- tetragonal AlIn<sub>2</sub>Cu<sub>3</sub>Te<sub>6</sub> (#122): r2SCAN+rVV10 calculated minimum vertical gap between the valence and conduction bands 0.81 eV